Computed values

We ran r2SCAN+D3(BJ) on Sb₂S₂Se in R3̄m and found that its lowest optical-branch frequency at the BZ center (negative for an imaginary mode) is 54.04 cm^-1.